Simulation summary

| crystal | symmetry | method | directionally averaged linear coefficient of thermal expansion (CTE) at 300 K [ppm/°C] | Grüneisen constant γ at 300 K | constant-pressure heat capacity (Cp) at 300 K [J/(mol K)] | entropy S at T = 298.15 K [J/(mol K)] |
|---|---|---|---|---|---|---|
| antiperovskite Sc3InN | Pm-3m | DFT (PBEsol) | 8.395 | 1.363 | 111.50 | 127.35 |
| HfO8Si2Th | I-4m2 | r2SCAN meta-GGA | 2.912 | 0.734 | 206.3 | 199.3 |